[HSE06+SOC] ZnCo2Se4 [Fd-3m], electrons: peak relaxation-time-normalized power factor at 300 K = 32 ×10¹⁰ W/(m K² s), peak relaxation-time-normalized power factor at 600 K = 79 ×10¹⁰ W/(m K² s), peak relaxation-time-normalized power factor at 900 K = 120 ×10¹⁰ W/(m K² s)
[r2SCAN+rVV10] Pt3Ba8P [R-3m, rhombohedral], (10-17) slab, terminated by 2 Ba, with 2 Ba beneath and, on the other side, terminated by 2 Ba, with PtP and 2 Ba beneath: surface energy γ̄ (mean of top and bottom surfaces) = 0.43 J m⁻², mean surface stress (f_xx + f_yy)/2 (tension positive) = 0.1 N/m
[WC] Pt2Rb3KH4 [P-4m2, tetragonal]: V/N = 25.0 A^3/atom
[GGA-PBE] Ag2Y [I4/mmm, tetragonal]: V/N = 21.7 A^3/atom